First-principles data

At the rVV10 level, zinc molybdate (C2/c) shows a cell volume (Z = 4) of 295.6 Å³ and a volume per atom of 12.32 Å³.

According to SevenNet-l3i5 (machine-learned potential), Ni3Pd3FeTi (P-4m2) has a cell volume (8 atoms) of 105.9 Å³.

According to vdW-DF3-opt2, TiCu3LiS4 (P-43m) has a cell volume (9 atoms) of 162.4 Å³.

At the MS-B86bl level, InSeS (P2_1/c) shows a cell volume of 332.0 Å³, a number of atoms in the cell of 12 and a volume per atom of 27.67 Å³.